PET-OMAD-S (machine-learned potential) gives NbSiC2 (P-4m2, no. 115) a volume of the unit cell (4 atoms) of 48.64 Å³. MS0 predicts that CaPbTe2 (P4/mmm) has a volume of the unit cell (4 atoms) of 134.4 Å³. r²SCAN predicts that TaNiH2 (Cmcm) has a volume of the unit cell (Z = 4) of 134.2 Å³. PBE0 gives Pd(IO3)2 (Pbca, no. 61) a volume of the unit cell of 583.2 Å³, a number of formula units Z of 4 and a volume per atom of 16.20 Å³. GGA-PBEsol predicts that Ag2HgGeSe3Te (Cm, no. 8) has a volume of the unit cell of 432.5 Å³ and a number of formula units Z of 2. r²SCAN gives FePdSe4 (R-3, no. 148) a volume of the unit cell (hexagonal axes, Z = 12) of 1300 Å³ and a volume per atom of 18.06 Å³. rigid-ion Morse (force field) predicts that SrCaTiSnO6 (I-4, no. 82) has a volume of the unit cell (Z = 2) of 246.2 Å³. r²SCAN+rVV10 predicts that Th5CdAs4 (R-3m, no. 166) has a volume of the unit cell (hexagonal axes, 30 atoms) of 834.3 Å³. r²SCAN+rVV10 gives BaBi2O4 (C2/m) a volume of the unit cell (Z = 4) of 528.9 Å³. rVV10 gives BiAsS3 (R3m, no. 160) a volume of the unit cell (hexagonal axes) of 359.2 Å³, a number of atoms in the cell of 15 and a volume per atom of 23.95 Å³. r²SCAN predicts that NaMg2Zn2Bi3 (R-3m) has a volume of the unit cell (hexagonal axes) of 672.7 Å³, a number of atoms in the cell of 24 and a volume per atom of 28.03 Å³. r²SCAN gives BaPd2Ga2 (P21/c) a volume of the unit cell of 459.0 Å³, a number of formula units Z of 4 and a volume per atom of 22.95 Å³. r²SCAN+rVV10 predicts that Cs3IO4 (Imm2, no. 44) has a volume of the unit cell (Z = 2) of 383.5 Å³ and a volume per atom of 23.97 Å³. r²SCAN gives rocksalt HgS (Fm-3m, no. 225) a volume of the unit cell of 168.0 Å³ and a number of formula units Z of 4. r²SCAN predicts that LiMg2Ag (Fm-3m, no. 225) has a volume of the unit cell of 293.0 Å³ and a number of formula units Z of 4. r²SCAN gives AgMgF3 (Imma, no. 74) a volume of the unit cell of 238.0 Å³ and a number of formula units Z of 4.